First-principles data

crystal, symmetry, method, remark, formation energy from the elements [eV atom⁻¹], experimental value
LaSc₃P₄, Cmmm, BEEF-vdW, doubtful: it includes the strain energy of another functional's geometry, -1.45, -
ordered PbS₀.₇₅Se₀.₂₅, Pmm2, r²SCAN+rVV10, -, -0.68, -
La₄Ag₆CuNi, Fmm2, BLYP, doubtful: it includes the strain energy of another functional's geometry, -0.34, -
BaSrAu₆Ga₄, P6/mmm, HSE06 hybrid DFT, doubtful: it includes the strain energy of another functional's geometry, -0.46, -
NiVF₆, R-3, r²SCAN+U, -, -2.75, -
LaIrGa₃, I4mm, DFT (PBEsol), -, -0.67, -
MgZr₃N₄, Pm-3m, DFT (PBEsol), -, -1.75, -
Mn₅Co₆Ga, Cmmm, r2SCAN meta-GGA, -, -0.15, -
InAl₅AsSb₅, P3m1, r2SCAN meta-GGA, -, -0.29, -
Sn₃Cd₃Se₅Te, P4mm, BLYP, doubtful: it includes the strain energy of another functional's geometry, -0.43, -
TiGeN₂O, Cc, OFR2, -, -1.28, -
Rb₂ZrBi₂, Ibam, r²SCAN+rVV10, -, -0.48, -
ZrPd₅Ga, P4/mmm, rSCAN, doubtful: it includes the strain energy of another functional's geometry, -0.77, -
Ti₃Ru₄Ir, R-3m, DFT (PBEsol), -, -0.45, -
LaZrP₂, R-3m, DFT (PBEsol), -, -1.50, -
SrCaNi2O4, I4/mmm, AM05, doubtful: it includes the strain energy of another functional's geometry, -1.82, -
NiSb3, Im-3, r2SCAN meta-GGA, -, -0.13, -
Mg2GeSe4, I-42m, r²SCAN+rVV10, -, -0.90, -
ordered Hf₀.₂₅Ti₀.₇₅Al₂, Cm, PET-OMat-S (machine-learned potential), -, -0.43, -
LaPdP, P6₃/mmc, HSE06 hybrid DFT, doubtful: it includes the strain energy of another functional's geometry, -1.53, -
Sc2Ni6B, Fm-3m, DFT (PBEsol), -, -0.53, -
CaPdZn₁₁, C2/m, r2SCAN meta-GGA, -, -0.24, -
Cs2USbS6, R-3m, r²SCAN+rVV10, -, -1.14, -
wolframite-type MgWO₄, -, HSE06 hybrid DFT, -, -2.45, formation enthalpy -1515.1 kJ/mol (298 K)
K₁₁Co₁₃O₂₄, P1, r²SCAN+U, -, -1.37, -
LaAgCdSb₂, P3m1, HSE06 hybrid DFT, -, -0.69, -
CaPdZn, Pnma, r2SCAN meta-GGA, -, -0.64, -
SnMo₂O₆, P2₁/c, r²SCAN+U, -, -2.00, -
In₂Ga₂N₃Sb, Pm, HSE06 hybrid DFT, -, 0.07, -
SrNb₅O₁₃, Pbcm, r2SCAN meta-GGA, -, -2.97, -
FeTiSbO6, P42nm, r²SCAN+U, -, -2.22, -
La₅AgSi₂, I4/mcm, r2SCAN meta-GGA, -, -0.49, -